Computed values

DFT-r2SCAN predicts that HgCaCl$_2$ (space group #166) has an orientationally averaged effective hole mass (harmonic average) of 1.335 m_e.
DFT-PBEsol predicts that RbTlK2Cd2O4 (space group P4mm) (1 + 1 superlattice) has an orientationally averaged effective hole mass (harmonic average) of 0.513 m_e.
vdW-DF2 predicts that CF$_2$OS (space group #14) (remark: doubtful) has an orientationally averaged effective hole mass (harmonic average) of 3.182 m_e.
DFT (LDA) gives VCsCl$_6$ (space group #216) (remark: doubtful) an orientationally averaged effective hole mass (harmonic average) of 1.305 m_e.
DFT-r2SCAN gives scheelite-type barium tungstate (space group #88) (remark: doubtful) an orientationally averaged effective hole mass (harmonic average) of 3.059 m_e.
DFT-PBEsol predicts that CdIn2Se2Te2 (space group C2) has an orientationally averaged effective hole mass (harmonic average) of 0.154 m_e, a Voigt–Reuss–Hill shear modulus of 14.47 GPa, a Hill-averaged Young's modulus of 37.02 GPa, a maximum zone-centre phonon frequency ω$_{max}$ of the modelled cell of 195.5 cm-1, a VRH Poisson's ratio of 0.279 and an aggregate compressional wave velocity V$_P$ of 2.880 km s⁻¹.
DFT-PBEsol predicts that Zn$_2$CdMgTe$_4$ (space group #121) has an orientationally averaged effective hole mass (harmonic average) of 0.234 m_e, a Voigt–Reuss–Hill shear modulus of 17.04 GPa, a Hill-averaged Young's modulus of 45.25 GPa, an elastic stiffness c11 of 56.96 GPa and an elastic stiffness c12 of 36.19 GPa.
DFT-r2SCAN predicts that ScInN2 (space group Cmmm) (remark: doubtful) has an orientationally averaged effective hole mass (harmonic average) of 0.689 m_e.
r2SCAN+SOC gives La2LuAlS6 (space group R3) an orientationally averaged effective hole mass (harmonic average) of 0.575 m_e.
rVV10 predicts that PtSnHfS$_6$ (space group #156) has an orientationally averaged effective hole mass (harmonic average) of 1.324 m_e, a Voigt–Reuss–Hill shear modulus of 25.70 GPa, a Hill-averaged Young's modulus of 64.23 GPa, an elastic stiffness c11 of 144.8 GPa and an elastic stiffness c12 of 37.03 GPa.
DFT-PBEsol gives RbPbBr3 (space group Pnma) an orientationally averaged effective hole mass (harmonic average) of 1.391 m_e.
rev-vdW-DF2 gives W$_4$ZrHfO$_{16}$ (space group #12) (remark: doubtful) an orientationally averaged effective hole mass (harmonic average) of 3.662 m_e.